DFT results

[r2SCAN+U] CoMgTeO6 [P-31c], at 300 K: phonon thermal conductivity in the a direction inside one 100 nm grain = 6.5 W m-1 K-1, lattice contribution to the thermal conductivity along b within one grain of size 100 nm = 6.5 W m-1 K-1, lattice thermal conductivity along the c axis within a single 100 nm grain = 3.2 W m-1 K-1
[r²SCAN] Pb2Sb2O7 [Ima2], at 300 K: phonon thermal conductivity in the a direction inside one 100 nm grain = 1.6 W m-1 K-1, lattice contribution to the thermal conductivity along b within one grain of size 100 nm = 1.4 W m-1 K-1, lattice thermal conductivity along the c axis within a single 100 nm grain = 1.4 W m-1 K-1
[r²SCAN] SrSe2O5 (strontium diselenite) [P-1], at 600 K: phonon thermal conductivity in the a direction inside one 100 nm grain = 0.88 W m-1 K-1, lattice contribution to the thermal conductivity along b within one grain of size 100 nm = 0.74 W m-1 K-1, lattice thermal conductivity along the c axis within a single 100 nm grain = 0.69 W m-1 K-1
[r2SCAN+rVV10] GaCrSe3 (gallium chromium selenide) [Cmc21], at 600 K: phonon thermal conductivity in the a direction inside one 100 nm grain = 5.9 W m-1 K-1, lattice contribution to the thermal conductivity along b within one grain of size 100 nm = 0.36 W m-1 K-1, lattice thermal conductivity along the c axis within a single 100 nm grain = 3.7 W m-1 K-1
[r²SCAN] Sr5Ta4O15 (strontium tantalum oxide) [P-3c1], at 600 K: phonon thermal conductivity in the a direction inside one 100 nm grain = 1.9 W m-1 K-1, lattice contribution to the thermal conductivity along b within one grain of size 100 nm = 1.9 W m-1 K-1, lattice thermal conductivity along the c axis within a single 100 nm grain = 1.5 W m-1 K-1
[r²SCAN] Ca2Nb2O7 (calcium pyroniobate) [C2/m], at 300 K: phonon thermal conductivity in the a direction inside one 100 nm grain = 4.3 W m-1 K-1, lattice contribution to the thermal conductivity along b within one grain of size 100 nm = 2.9 W m-1 K-1, lattice thermal conductivity along the c axis within a single 100 nm grain = 3.4 W m-1 K-1
[r²SCAN] scheelite erbium orthovanadate, at 600 K: phonon thermal conductivity in the a direction inside one 100 nm grain = 3.0 W m-1 K-1, lattice contribution to the thermal conductivity along b within one grain of size 100 nm = 3.0 W m-1 K-1, lattice thermal conductivity along the c axis within a single 100 nm grain = 2.6 W m-1 K-1
[r²SCAN] CaZr(AsO4)2 [I-4m2], at 300 K: phonon thermal conductivity in the a direction inside one 100 nm grain = 5.3 W m-1 K-1, lattice contribution to the thermal conductivity along b within one grain of size 100 nm = 5.3 W m-1 K-1, lattice thermal conductivity along the c axis within a single 100 nm grain = 8.0 W m-1 K-1
[r²SCAN] Cu3TeS3Cl [R3m], at 300 K: phonon thermal conductivity in the a direction inside one 100 nm grain = 1.1 W m-1 K-1, lattice contribution to the thermal conductivity along b within one grain of size 100 nm = 1.1 W m-1 K-1, lattice thermal conductivity along the c axis within a single 100 nm grain = 0.86 W m-1 K-1
[r2SCAN+rVV10] Cs6InAs3 (cesium indium arsenide) [P21/m], at 300 K: phonon thermal conductivity in the a direction inside one 100 nm grain = 0.31 W m-1 K-1, lattice contribution to the thermal conductivity along b within one grain of size 100 nm = 0.37 W m-1 K-1, lattice thermal conductivity along the c axis within a single 100 nm grain = 0.31 W m-1 K-1